Calculated properties

| Formula | Space group | Case | Method | Result |
|---|---|---|---|---|
| ZnAu₃Mg₂ | P4/mmm, no. 123 | - | r2SCAN | colour CIELAB (L*) 94; colour CIELAB (a*) -1; colour CIELAB (b*) 0.00; colour CIELAB (C*) 1 |
| V2Fe | P-3m1 | at 2.5 GPa | HISS | calculated band gap 0.00 eV |
| Np₃K₂RbS₈ | Cm, no. 8 | - | r2SCAN+rVV10 | nearest neighbours (Np–S) 2.59 Å; nearest neighbours (K–S) 3.03 Å; nearest neighbours (Rb–S) 3.10 Å |
| Cu₂CaK₂Cl₆ | C2/m, no. 12 | - | r2SCAN+rVV10 shifted to the HSE06 gap | onset of direct absorption at 1 per μm 4.45 eV; calculated onset above band gap 0.29 eV; onset of direct absorption at 10 per μm 4.94 eV; direct absorption at 589 nm 0.00 per μm; efficiency of an ideal solar cell 0.5 μm thick by direct absorption 0.0 % |